First-principles data

compound	space group	system	functional	electronic density of states near the Fermi level (within about 0.4 eV) [states/eV per atom]
NbSe7TeW3	P3m1	Bi_{W} defect (site 1 of 3), substitution level 1/9	rev-vdW-DF2	0.334